DFT results

## half-Heusler LuAuPb
r²SCAN results
E_above_hull: 0.0 meV atom⁻¹
cohesive energy: 4.24 eV atom⁻¹
D(EF): 0.05 per eV per atom
unrenormalized Sommerfeld coefficient γ0: 0.39 mJ/(mol K²)
crystal density: 12.74 g/cm3
ΔEf with SOC: -0.739 eV atom⁻¹

## orthorhombic Ni₈ZnGe₂ [Immm]
r²SCAN results
E_above_hull: 65 meV atom⁻¹
cohesive energy: 4.38 eV atom⁻¹
D(EF): 0.62 per eV per atom
unrenormalized Sommerfeld coefficient γ0: 15.9 mJ/(mol K²)
crystal density: 8.92 g/cm3

## tetragonal VMo₄Ir₅ [P4/mmm]
r²SCAN results
E_above_hull: 30 meV atom⁻¹
cohesive energy: 6.64 eV atom⁻¹
D(EF): 0.59 per eV per atom
unrenormalized Sommerfeld coefficient γ0: 14.0 mJ/(mol K²)
crystal density: 15.96 g/cm3
ΔEf with SOC: -0.364 eV atom⁻¹

## rhombohedral Ag₄Sn₃Te₈ [R3̄m]
r2SCAN+rVV10 results
E_above_hull: 72 meV atom⁻¹
cohesive energy: 2.98 eV atom⁻¹
D(EF): 0.35 per eV per atom
unrenormalized Sommerfeld coefficient γ0: 12.3 mJ/(mol K²)
crystal density: 6.72 g/cm3
ΔEf with SOC: -0.101 eV atom⁻¹

## ScNbPt6 [P4/mmm]
r²SCAN results
E_above_hull: 1 meV atom⁻¹
cohesive energy: 6.49 eV atom⁻¹
D(EF): 0.16 per eV per atom
unrenormalized Sommerfeld coefficient γ0: 3.12 mJ/(mol K²)
crystal density: 17.26 g/cm3
ΔEf with SOC: -0.896 eV atom⁻¹

## orthorhombic Mn₂ZnN [Cmcm]
r²SCAN results
E_above_hull: 16 meV atom⁻¹
cohesive energy: 3.57 eV atom⁻¹
D(EF): 0.30 per eV per atom
unrenormalized Sommerfeld coefficient γ0: 2.80 mJ/(mol K²)
crystal density: 6.69 g/cm3

## hexagonal Sr₂CaMg₆ [P6/mmm]
r²SCAN results
E_above_hull: 111 meV atom⁻¹
cohesive energy: 1.78 eV atom⁻¹
D(EF): 0.81 per eV per atom
unrenormalized Sommerfeld coefficient γ0: 17.19 mJ/(mol K²)
crystal density: 2.12 g/cm3

## tetragonal NiPd₁₂Cu₃ [P4/mmm]
r²SCAN results
E_above_hull: 15 meV atom⁻¹
cohesive energy: 4.13 eV atom⁻¹
D(EF): 1.03 per eV per atom
unrenormalized Sommerfeld coefficient γ0: 38.9 mJ/(mol K²)
crystal density: 11.23 g/cm3

## tetragonal Mg₂Ir₅ZnSi₂ [P4/mbm]
r²SCAN results
E_above_hull: 39 meV atom⁻¹
cohesive energy: 5.53 eV atom⁻¹
D(EF): 0.27 per eV per atom
unrenormalized Sommerfeld coefficient γ0: 6.3 mJ/(mol K²)
crystal density: 12.81 g/cm3
ΔEf with SOC: -0.519 eV atom⁻¹

## trigonal Sr₂IrGa₆ [P3̄m1]
r²SCAN results
E_above_hull: 98 meV atom⁻¹
cohesive energy: 3.57 eV atom⁻¹
D(EF): 0.32 per eV per atom
unrenormalized Sommerfeld coefficient γ0: 6.75 mJ/(mol K²)
crystal density: 7.18 g/cm3
ΔEf with SOC: -0.481 eV atom⁻¹

## monoclinic Ag₂Zn₅Ga₅ [C2/m]
r²SCAN results
E_above_hull: 123 meV atom⁻¹
cohesive energy: 2.18 eV atom⁻¹
D(EF): 0.28 per eV per atom
unrenormalized Sommerfeld coefficient γ0: 7.9 mJ/(mol K²)
crystal density: 7.41 g/cm3

## hexagonal Cs₆TcP₄ [P6₃mc]
r2SCAN+rVV10 results
E_above_hull: 0.0 meV atom⁻¹
cohesive energy: 2.83 eV atom⁻¹
D(EF): 0.41 per eV per atom
unrenormalized Sommerfeld coefficient γ0: 10.7 mJ/(mol K²)
crystal density: 3.99 g/cm3

## tetragonal TiNbPd₆ [P4/mmm]
r²SCAN results
E_above_hull: 74 meV atom⁻¹
cohesive energy: 4.94 eV atom⁻¹
D(EF): 0.77 per eV per atom
unrenormalized Sommerfeld coefficient γ0: 14.40 mJ/(mol K²)
crystal density: 10.72 g/cm3

## tetragonal Cu₁₅Zn₄Si [P4/mmm]
r²SCAN results
E_above_hull: 8 meV atom⁻¹
cohesive energy: 3.52 eV atom⁻¹
D(EF): 0.29 per eV per atom
unrenormalized Sommerfeld coefficient γ0: 13.8 mJ/(mol K²)
crystal density: 8.71 g/cm3

## orthorhombic Sc₄NiPt₃ [Pmmm]
r²SCAN results
E_above_hull: 13 meV atom⁻¹
cohesive energy: 5.83 eV atom⁻¹
D(EF): 0.60 per eV per atom
unrenormalized Sommerfeld coefficient γ0: 11.36 mJ/(mol K²)
crystal density: 9.92 g/cm3
ΔEf with SOC: -1.082 eV atom⁻¹

## monoclinic Ni₄AlSi₂ [P2₁/m]
r²SCAN results
E_above_hull: 51 meV atom⁻¹
cohesive energy: 5.01 eV atom⁻¹
D(EF): 0.40 per eV per atom
unrenormalized Sommerfeld coefficient γ0: 6.58 mJ/(mol K²)
crystal density: 6.56 g/cm3

## monoclinic MnAuTe₂ [P2₁/m]
r2SCAN+rVV10 results
E_above_hull: 108 meV atom⁻¹
cohesive energy: 3.29 eV atom⁻¹
D(EF): 0.31 per eV per atom
unrenormalized Sommerfeld coefficient γ0: 2.92 mJ/(mol K²)
crystal density: 7.54 g/cm3
ΔEf with SOC: -0.204 eV atom⁻¹

## tetragonal TaV₂W₃ [P4/mmm]
r²SCAN results
E_above_hull: 67 meV atom⁻¹
cohesive energy: 6.93 eV atom⁻¹
D(EF): 0.81 per eV per atom
unrenormalized Sommerfeld coefficient γ0: 11.46 mJ/(mol K²)
crystal density: 15.15 g/cm3
ΔEf with SOC: -0.053 eV atom⁻¹

## Hf4SbAsP2 [P-6m2]
r²SCAN results
E_above_hull: 4 meV atom⁻¹
cohesive energy: 5.93 eV atom⁻¹
D(EF): 0.21 per eV per atom
unrenormalized Sommerfeld coefficient γ0: 3.92 mJ/(mol K²)
crystal density: 10.3 g/cm3
ΔEf with SOC: -1.225 eV atom⁻¹

## orthorhombic Sr₆Zn₅In [Cmmm]
r²SCAN results
E_above_hull: 46 meV atom⁻¹
cohesive energy: 1.94 eV atom⁻¹
D(EF): 0.67 per eV per atom
unrenormalized Sommerfeld coefficient γ0: 18.8 mJ/(mol K²)
crystal density: 4.45 g/cm3

## tetragonal Sr₂Pd₃Bi₄ [I4/mmm]
r2SCAN+rVV10 results
E_above_hull: 0.0 meV atom⁻¹
cohesive energy: 3.71 eV atom⁻¹
D(EF): 0.40 per eV per atom
unrenormalized Sommerfeld coefficient γ0: 8.55 mJ/(mol K²)
crystal density: 9.30 g/cm3
ΔEf with SOC: -0.629 eV atom⁻¹

## Sc3In3ZrSe8 [R-3m]
r2SCAN+rVV10 results
E_above_hull: 26 meV atom⁻¹
cohesive energy: 4.62 eV atom⁻¹
D(EF): 0.02 per eV per atom
unrenormalized Sommerfeld coefficient γ0: 0.8 mJ/(mol K²)
crystal density: 5.10 g/cm3

## Sc3Rh4Ge [P4/mmm]
r²SCAN results
E_above_hull: 39 meV atom⁻¹
cohesive energy: 5.68 eV atom⁻¹
D(EF): 0.43 per eV per atom
unrenormalized Sommerfeld coefficient γ0: 8.08 mJ/(mol K²)
crystal density: 8.20 g/cm3

## tetragonal Mn₂CrAl [P4/mmm]
r²SCAN results
E_above_hull: 46 meV atom⁻¹
cohesive energy: 3.51 eV atom⁻¹
D(EF): 0.72 per eV per atom
unrenormalized Sommerfeld coefficient γ0: 6.76 mJ/(mol K²)
crystal density: 5.48 g/cm3